{"formula": "hexagonal Hg3 La1", "sg": "P6₃/mmc", "xc": "r²SCAN", "ΔE_f [eV per atom]": -0.51}
{"formula": "orthorhombic Ba3 In5 Pd6", "sg": "Immm", "xc": "r²SCAN", "plasma frequency [eV]": 3.56, "RMS Fermi velocity [×10⁵ m/s]": 4.78, "product of resistivity and mean free path [×10⁻¹⁶ Ω m²]": 20.1, "minimum plasma energy ħω_p [eV]": 3.14, "highest plasma frequency ω_p in any direction [eV]": 4.11, "best-axis ρλ [×10⁻¹⁶ Ω m²]": 15.2}
{"formula": "tavorite-type HFeSO₅", "case": "neutral vacancy on the oxygen sublattice (VO) (site 2 of 3), calculated in a cell of 32 atoms", "xc": "PBEsol+DMFT", "remark": "not the ground state", "highest long-lived on-site d-electron moment in the paramagnetic (PM) phase [μ_B]": 4.731, "largest instantaneous d-shell moment m_inst [μ_B]": 4.755}
{"formula": "Ti4GeSi7", "sg": "I212121", "xc": "r²SCAN", "mean linear expansion coefficient α at 100 K [ppm/°C]": 4.0, "mean linear expansion coefficient α at 200 K [ppm/°C]": 8.3, "mean linear expansion coefficient α at 300 K [ppm/°C]": 9.8, "mean linear expansion coefficient α at 400 K [ppm/°C]": 10.5, "mean linear expansion coefficient α at 500 K [ppm/°C]": 10.8, "mean linear expansion coefficient α at 700 K [ppm/°C]": 11.1}
{"formula": "Cs3Ni2Cl8", "sg": "C2", "xc": "r²SCAN+U+rVV10", "shortest Ni–Cl bond length [Å]": 2.21, "shortest Cs–Cl bond length [Å]": 3.42}
{"formula": "monoclinic Br6 La1 Na1 Rb2", "sg": "P2₁/c", "xc": "r²SCAN+rVV10", "average QTAIM charge of Rb [e]": 0.86, "average QTAIM charge of Na [e]": 0.88, "average QTAIM charge of La [e]": 2.01, "average QTAIM charge of Br [e]": -0.77}
{"formula": "cubic Fe1 Ru1 W1 Zn1", "sg": "F4̄3m", "xc": "r²SCAN+SOC", "m_orb(Fe) for M ∥ c [μ_B]": 0.092, "m_L(Fe) with spins along the a direction [μ_B]": 0.073}
{"formula": "orthorhombic Al5 Mn6 Ti1", "sg": "Immm", "xc": "r²SCAN", "worst-axis ρ_0λ [×10⁻¹⁶ Ω m²]": 23.3, "current spin polarisation P [%]": 78}
{"formula": "NbSbO4", "sg": "Pna21", "case": "electrons", "xc": "HSE06+SOC", "maximum power factor per unit relaxation time (PF/τ) at 300 K [×10¹⁰ W/(m K² s)]": 14, "maximum power factor per unit relaxation time (PF/τ) at 600 K [×10¹⁰ W/(m K² s)]": 20, "maximum power factor per unit relaxation time (PF/τ) at 900 K [×10¹⁰ W/(m K² s)]": 22}
{"formula": "Li2TaNbS4", "sg": "P-6m2", "xc": "r²SCAN", "ΔE_f [eV per atom]": -1.48}
{"formula": "MgAl₂Se₄(0001) [R3̄m] on NaErS₂(101̄1) [R3̄m], lattice match 2", "xc": "r²SCAN+rVV10", "work of separation [J/m²]": 0.219, "d_min (film–substrate) [Å]": 2.95, "dipole-induced potential shift at the interface [eV]": 0.0580}
{"formula": "Cs2LaPuS4", "sg": "P2/m", "xc": "r²SCAN+rVV10", "density-of-states mass of conduction electrons [m₀]": 5.7, "effective density of states for electrons at T = 300 K [per cm³]": 3.4e+20, "energy offset of the next same-spin conduction band [eV]": 0.15, "separation between E_c↑ and E_c↓ [eV]": 0.52, "effective mass of a hole (m*_h) [m₀]": 4.5, "hole DOS mass m_dh [m₀]": 3.0}
{"formula": "monoclinic HfO2", "sg": "P21/c", "case": "N on O's site next to interstitial H", "xc": "HSE", "remark": "the host may rearrange around N_O–H_i(+5); N_O–H_i(+5) may not be converged", "association energy (N_O⁴⁺ + Hᵢ⁺ → (N_O–Hᵢ)⁵⁺, isolated defects minus complex) [eV]": -0.64}
{"formula": "triclinic Br4 Cu1 Li1 Rb1", "sg": "P1̄", "xc": "r²SCAN+rVV10 shifted to the HSE06 gap", "zero-frequency electronic refractive index": 1.88, "optical permittivity ε_opt": 3.54, "index of refraction n for 589 nm light": 2.34, "birefringence in the long-wavelength limit": 0.129, "birefringence at a wavelength of 589 nm": 0.331, "direct absorption edge (α = 1 μm⁻¹) [eV]": 2.11}
{"formula": "Sc6Au5Ga", "sg": "Cmmm", "xc": "r²SCAN", "average QTAIM charge of Sc [e]": 1.62, "average QTAIM charge of Au [e]": -1.74, "average QTAIM charge of Ga [e]": -1.05}
{"formula": "BaNi2S4", "sg": "P21/m", "case": "(001) surface, ending in S over 2 S and, on the other side, ending in BaS over BaS", "xc": "r²SCAN", "avg. surface energy γ_s [J/m²]": 0.54, "offset of the empty surface band minimum below the bulk CBM [eV]": 0.33, "mean surface stress (f_xx + f_yy)/2 (tension positive) [N/m]": 1.3}
{"formula": "zinc-blende GaP", "xc": "r²SCAN", "mean linear expansion coefficient α at 100 K [ppm/°C]": 1.4, "mean linear expansion coefficient α at 200 K [ppm/°C]": 4.1, "mean linear expansion coefficient α at 300 K [ppm/°C]": 5.2, "mean linear expansion coefficient α at 400 K [ppm/°C]": 5.7, "mean linear expansion coefficient α at 500 K [ppm/°C]": 6.0, "mean linear expansion coefficient α at 700 K [ppm/°C]": 6.2, "lab value": "linear thermal expansion coefficient = 4.7 10⁻⁶/K (298 K)"}
{"formula": "triclinic C₇H₆ClNS", "sg": "P1̄", "xc": "r²SCAN+rVV10", "density-of-states mass of conduction electrons [m₀]": 8.0, "effective density of states for electrons at T = 300 K [per cm³]": 5.6e+20, "CB1–CB2 separation [eV]": 0.07, "effective mass of a hole (m*_h) [m₀]": 12, "hole DOS mass m_dh [m₀]": 11, "300 K effective density of valence-band states N_V [per cm³]": 9.4e+20}
{"formula": "Y2Ir4ZnSn3", "sg": "P-4m2", "xc": "r²SCAN", "worst-axis ρ_0λ [×10⁻¹⁶ Ω m²]": 25.7}
{"formula": "Bi3ScTi3O12", "sg": "Pc", "xc": "r²SCAN", "elastic shear modulus [GPa]": 58.6, "modulus of elasticity in tension [GPa]": 148, "Poisson ratio (ν)": 0.26, "theoretical density [g/cm^3]": 7.09, "bulk modulus [GPa]": 99.6, "universal elastic anisotropy (A_U)": 0.55}
{"formula": "monoclinic Mg2 S3 Te1 Zn2", "sg": "Cm", "xc": "HSE", "effective mass of electrons [m₀]": 0.20}
{"formula": "rutile TiO₂", "case": "applied [110]–[001] shear of +3.6%", "xc": "HSE06+BSE", "index of refraction n at a wavelength of 589 nm accounting for electron-hole attraction": 2.727, "lab value": "unstrained TiO2 (rutile, P42/mnm): refractive index = 2.903 (at 589 nm, higher of two principal indices)"}
{"formula": "tetragonal Sc5 Se4 Si1", "sg": "I4/m", "xc": "r²SCAN", "ΔE_f [eV per atom]": -1.67}
{"formula": "trigonal C4 Hf2 Mo1 Si1", "sg": "P3m1", "case": "P3m1 ordering, 30% unlike pairs", "xc": "PET-MAD-S 1.6 (machine-learned potential)", "elastic stiffness c44 [GPa]": 57.35, "frequency of the highest optical mode at Γ in the computed cell [cm-1]": 779.1, "E − E(P3m1 order, 40% unlike pairs) [meV atom⁻¹]": -1.409, "Poisson's ratio (Hill)": 0.317, "polycrystalline P-wave velocity [km/s]": 5.745, "shear sound speed (polycrystalline) [km/s]": 2.973}
{"formula": "hexagonal As1 P2 Ru3 Sc3", "sg": "P6̄2m", "case": "Ru-99 Mossbauer data", "xc": "r²SCAN", "Ru isomer shift relative to Ru metal [mm/s]": -0.46, "ruthenium nuclear quadrupole coupling e²Qq [mm/s]": -0.20, "V_zz at the Ru nucleus [×10²¹ V/m²]": -2.57, "EFG asymmetry parameter η at the Ru site": 0.11}
{"formula": "Cs2UO4", "sg": "I4/mmm", "case": "at 600 K", "xc": "r²SCAN", "lattice component of thermal conductivity (κ_l) [W/m-K]": 2.0, "isotopically pure lattice thermal conductivity [W/m-K]": 2.0, "κ_L at 100 nm grain size [W/m-K]": 1.8, "lattice thermal diffusivity [mm²/s]": 1.0, "isochoric heat capacity Cv [MJ/(m³ K)]": 1.92, "heat-capacity-weighted relative anharmonic linewidth (% of phonon frequency)": 6.1}
{"formula": "monoclinic Ge1 Se6 Si2", "sg": "C2/c", "xc": "HSE", "calculated E_g (direct) [eV]": 2.08}
{"formula": "Si0.8125Ge0.1875/Ge0.9375Sn0.0625 on Si0.75Ge0.25(001)", "xc": "HSE06+SOC", "conduction band lineup (second layer measured from the first layer) [eV]": 0.362, "valence band lineup (first layer measured from the second layer) [eV]": -0.968, "calculated band gap of the first layer [eV]": 1.01, "calculated band gap of the second layer [eV]": 0.401}
{"formula": "CaPdNpO6", "sg": "P-31c", "xc": "r²SCAN", "density-of-states mass of conduction electrons [m₀]": 13, "effective density of states for electrons at T = 300 K [per cm³]": 1.2e+21, "energy offset of the next same-spin conduction band [eV]": 0.00, "separation between E_c↑ and E_c↓ [eV]": 0.02, "hole DOS mass m_dh [m₀]": 32, "300 K effective density of valence-band states N_V [per cm³]": 4.5e+21}
{"formula": "ScCrV2O6", "sg": "P1", "xc": "r²SCAN+U", "phonon cutoff frequency [cm-1]": 697, "ω_LO,max at Γ [cm-1]": 690, "phonon band centre [cm-1]": 389, "Debye characteristic temperature from the first moment of the phonon spectrum [K]": 746, "width of the largest phonon bandgap [cm-1]": 0, "zero-point vibrational energy (ZPVE) [meV atom⁻¹]": 72.3}
{"formula": "triclinic C₁₄H₁₄N₂NiO₅S₂", "sg": "P1̄", "xc": "r²SCAN+rVV10", "ratio of bulk to shear moduli (K/G)": 2.32, "speed of sound (longitudinal) [km/s]": 3.62, "S-wave velocity V_S [km/s]": 1.90, "average speed of sound [km/s]": 2.12, "Debye temperature [K]": 293, "minimum lattice thermal conductivity [W/m-K]": 0.89}
{"formula": "trigonal Mn3 Se6 Si2", "sg": "P3̄1c", "xc": "r²SCAN", "net magnetization [μB/atom]": 0.45}